We ran r2SCAN+rVV10 on Ni₃N(101̄1) grown on InN(101̄0) and found that its shortest nearest-neighbour distance across the interface is 1.85 Å and its interfacial dipole is -0.276 eV.
When Cu(100) grown on tetragonal BaTiO₃(100) is calculated with r2SCAN+rVV10, the shortest nearest-neighbour distance across the interface is 2.03 Å and the interfacial dipole is 0.324 eV.
We ran r2SCAN+rVV10 on Fdd2 Y3Ge5(010) on P-3m1 Ge2As2Te5(0001) and found that its shortest nearest-neighbour distance across the interface is 2.72 Å and its interfacial dipole is -0.557 eV.
We ran r2SCAN+rVV10 on Bi(0001) grown on Bi₂Te₂Se(0001) and found that its shortest nearest-neighbour distance across the interface is 3.71 Å and its interfacial dipole is -0.453 eV.